DFT results

- Ti2Ir2BiAs (Pm), O on As's site, site 1b at 0.12 0.5 0.88, in the growth that favours it most: r2SCAN with HSE06 band edges (remark: further charges may be stable) formation energy with Fermi level in mid gap 5.45 eV
- Ca1 K4 Np3 O12 (Im-3m), at 300 K: r2SCAN median free path (heat carriers) 2.0 nm, median speed (heat carriers) 2.9 km/s, median lifetime (heat carriers) 0.87 ps
- Nb1 Ru1 Ta1 W1 (F-43m): PET-OMAD-S (machine-learned potential) longitudinal speed of sound in a polycrystal 5.066 km/s, transverse speed of sound in a polycrystal 2.617 km/s, elastic Debye temperature 347.2 K
- Pr1 Zn3 (Pnma): r2SCAN mean Bader basin volume (Pr) 21.5 Å³, mean Bader basin volume (Zn) 19.0 Å³